First-principles data

Formula & Symmetry & Method & Volume-normalised absorption cross-section of a small spherical particle in water over 400–700 nm [μm²/μm³] & Volume-normalised absorption cross-section of a small spherical particle in water over 700–1350 nm [μm²/μm³] \\
\hline
Au6In2Ga & P-3m1 & r²SCAN & 18 & 5.7 \\